Rb3CrPu2Se6 [C2/m] / r2SCAN+rVV10 / heat of formation -1.54 eV/atom
YNi2Sb [P63/mmc, #194] / r2SCAN meta-GGA / heat of formation -0.63 eV/atom
MnCoB [Pnma] / r2SCAN meta-GGA / heat of formation -0.32 eV/atom
Cu2HgCl3I [P1] / PET-OMAD-S (machine-learned potential) / heat of formation -0.48 eV/atom